Simulation summary

orthorhombic TaWAl$_6$ (Cmmm) by PET-OMat-S (machine-learned potential) → compression modulus 131 GPa
hexagonal W$_2$CSi (P-6m2) by PET-MAD-S 1.6 (machine-learned potential) → compression modulus 278 GPa
BaSe3 (P-421m) by r2SCAN+rVV10 → compression modulus 37 GPa
tetragonal Ba$_2$Mg$_2$Bi$_2$O (I4/mmm) by r2SCAN+rVV10 → compression modulus 41 GPa
half-Heusler HfPtGe by DFT (PBEsol) → compression modulus 166 GPa
tetragonal SnPbTe$_2$ (P4/mmm) by PET-OMAD-S (machine-learned potential) → compression modulus 43 GPa
monteponite (cadmium(II) oxide) by DFT (PBEsol) → compression modulus 146 GPa; vs experimental value: bulk modulus 140 GPa
cubic K$_2$TlAsS$_3$ (P2$_1$3) by r2SCAN+rVV10 → compression modulus 18 GPa